[r²SCAN+U] monoclinic Zn2NiV3O8 (space group C2): 3d orbital population per Zn atom (occupied states) = 9.9, occupied Zn 3d band center relative to the valence band maximum = -5.90 eV, 3d orbital population per Ni atom (occupied states) = 8.2, occupied Ni 3d band center relative to the valence band maximum = -3.66 eV, 3d orbital population per V atom (occupied states) = 3.0, occupied V 3d band center relative to the valence band maximum = -2.93 eV
[r²SCAN] tetragonal HfCu6Si2 (space group P4/mmm): Hf 5d partial density of states at the Fermi level per eV per Hf atom = 0.67, Cu 3d partial density of states at the Fermi level per eV per Cu atom = 0.12, Si 3p partial density of states at the Fermi level per eV per Si atom = 0.29
[HSE06] monoclinic CsBeVTe3 (space group P21/m): calculated smallest valence-to-conduction band separation at the same k-point = 0.39 eV
[r²SCAN+U] monoclinic NaAc2MnO6 (space group P21/c): Vzz at the Na nucleus = -0.34 ×10²¹ V/m², ηQ(Na) = 0.64, Na quadrupolar coupling magnitude = 0.856 MHz, max. NQR freq. (Na) = 0.456 MHz, Vzz at the Mn nucleus = 1.22 ×10²¹ V/m², ηQ(Mn) = 0.80
[r²SCAN] hexagonal TbNiAl (space group P-62m): Eliashberg coupling constant λ = 0.50, relative contribution of the three lowest phonon branches to λ = 25 %, critical temperature for superconductivity with the 4f electrons treated as nonmagnetic = 1.0 K, superconducting transition temperature from an anisotropic calculation without 4f moments = 1.1 K, McMillan Tc neglecting 4f magnetic moments = 1.2 K, critical temperature Tc from the Allen–Dynes formula with the 4f electrons treated as nonmagnetic = 1.2 K
[r²SCAN] tetragonal CaTi4Rh5 (space group P4/mmm): shear modulus G = 47.2 GPa, elastic modulus = 128 GPa, transverse contraction ratio = 0.35, crystallographic density Dx = 7.81 g/cm³, bulk modulus = 144 GPa, universal anisotropy index (5G_V/GR + KV/KR − 6) = 0.21
[r²SCAN+U] monoclinic YNiCoO4 (space group P21/m): crystallographic density Dx = 5.87 g/cm³, energy above the lowest-energy combination of other phases = 68 meV/atom, total density of states (TDOS) at EF = 0.10 per eV per atom
[r²SCAN] monoclinic Pd5Se2 (space group C2/c): volume = 16.4 A^3/atom
[r²SCAN with HSE06 band edges] CsRb2CdH5 (space group I4/mcm), interstitial Cd, in equilibrium with the phases into which the crystal would decompose (remark: further charges may be stable): formation energy with the Fermi level at midgap = 2.28 eV
[HSE06] tetragonal BaEuH2Br2 (space group P4mm): calculated smallest valence-to-conduction band separation at the same k-point = 2.88 eV
[HSE06] orthorhombic Sc2TiO5 (space group Cmc21): calculated band gap Eg = 4.99 eV
[Boltzmann equation in r²SCAN+U] monoclinic AlMoO3 (space group P21/m): coherence fraction κC/κL at 300 K (r2SCAN+U, BTE) = 0.71 %, mean relative phonon linewidth at 300 K (BTE, r2SCAN+U) = 0.86 %